At the r²SCAN level, Ta4W3Mn (P4/mmm, tetragonal) shows a cell volume V of 129.6 Å³ and a number of formula units Z of 1. At the PET-OMAD-S (machine-learned potential) level, TiTaSi4 (F222, orthorhombic) shows a cell volume V (Z = 4) of 338.1 Å³ and a volume per atom of 14.09 Å³. According to r²SCAN, WPt7 (I4/mmm, tetragonal) has a cell volume V of 245.9 Å³, a number of formula units Z of 2 and a volume per atom of 15.37 Å³. At the r²SCAN level, Zr4CuGa (P4/mcc) shows a cell volume V of 237.6 Å³ and a number of atoms in the cell of 12. According to HSE06+D3, C4H12F4O2Se2Sn2 (P-1) has a cell volume V of 319.7 Å³, a number of formula units Z of 1 and a volume per atom of 12.30 Å³. According to r²SCAN, Pd5Te2 (C2/c, monoclinic) has a cell volume V of 511.6 Å³, a number of formula units Z of 4 and a volume per atom of 18.27 Å³. At the r²SCAN level, Mn3Co4Sn (I4/mmm, tetragonal) shows a cell volume V (16 atoms) of 197.1 Å³ and a volume per atom of 12.32 Å³. At the r²SCAN level, ZnAl2GeN4 (Pmn21) shows a cell volume V (16 atoms) of 173.9 Å³ and a volume per atom of 10.87 Å³. At the PET-OMAD-S (machine-learned potential) level, Hg4SSeTe2 (I-42m, tetragonal) shows a cell volume V of 491.7 Å³ and a number of formula units Z of 2. According to r²SCAN, Hf4InC3 (P6_3/mmc, hexagonal) has a cell volume V (Z = 2) of 240.8 Å³. According to rev-vdW-DF2, hafnium trichloride (C2/m, monoclinic) has a cell volume V of 378.8 Å³ and a number of atoms in the cell of 16. At the PBE+D3(BJ) level, B3 zinc oxide shows a cell volume V (8 atoms) of 97.02 Å³ and a volume per atom of 12.13 Å³. At the rSCAN level, simple cubic antimony shows a cell volume V (1 atom) of 29.43 Å³. At the r²SCAN level, HfCuAg2 (P21/m) shows a cell volume V (Z = 16) of 1091 Å³. At the GGA-PBEsol level, ZrTi5NbBi (Amm2, orthorhombic) shows a cell volume V (Z = 2) of 290.5 Å³. According to vdW-DF-C09, BaRhGe3 (I4mm, tetragonal) has a cell volume V (10 atoms) of 211.3 Å³. At the GGA-PBEsol level, K3Li (Fm-3m) (remark: doubtful) shows a cell volume V (16 atoms) of 892.1 Å³ and a volume per atom of 55.76 Å³. According to r²SCAN, KNi3Bi5 (P6mm, hexagonal) has a cell volume V of 242.1 Å³ and a number of formula units Z of 1. At the r²SCAN level, WNbGe2 (P-6m2, hexagonal) shows a cell volume V (Z = 1) of 65.82 Å³. At the r²SCAN level, La2Fe2O7 (Fd-3m, cubic) shows a cell volume V of 1104 Å³ and a number of atoms in the cell of 88. According to r²SCAN, Li2MnSiS4 (Pna21) has a cell volume V (32 atoms) of 643.2 Å³. At the r²SCAN level, LiSmO2 (P4/mmm) shows a cell volume V of 46.92 Å³ and a number of formula units Z of 1. At the SevenNet-l3i5 (machine-learned potential) level, body-centered cubic silver shows a cell volume V of 36.33 Å³ and a number of atoms in the cell of 2. At the PET-OMat-S (machine-learned potential) level, trigonal tellurium (P3_121, trigonal) shows a cell volume V of 105.5 Å³ and a number of atoms in the cell of 3. At the MACE-MPA-0 (machine-learned potential) level, CaMg3Ge8O20 (Pm) shows a cell volume V of 341.5 Å³ and a number of formula units Z of 1. At the r²SCAN+U level, Ce3(PO4)4 (P1, triclinic) shows a cell volume V (23 atoms) of 288.0 Å³. According to LDA, Pb2ZnO2BrCl (Cm, monoclinic) has a cell volume V of 272.7 Å³ and a number of atoms in the cell of 14. According to r²SCAN, Nb14S5 (Pnma, orthorhombic) has a cell volume V (Z = 4) of 1250 Å³. According to r²SCAN, Li7O3 (P-3m1, trigonal) has a cell volume V of 765.6 Å³, a number of atoms in the cell of 80 and a volume per atom of 9.570 Å³. According to GFN1-xTB (tight binding), Si5C3Ge2 (Cm) (remark: doubtful: this method may have relaxed the cell to another structure than the given one) has a cell volume V of 305.1 Å³ and a number of atoms in the cell of 20. According to GGA-PBE, VNi12Ga3 (P4/mmm) has a cell volume V (16 atoms) of 181.4 Å³ and a volume per atom of 11.34 Å³. At the MS1 level, CuAgB2Se4 (I-4) shows a cell volume V (Z = 2) of 287.6 Å³.